Computed values

When H1 Mn1 Pd2 [I-4m2, No. 119] is calculated with r²SCAN, the calculated bandgap energy is 0.00 eV.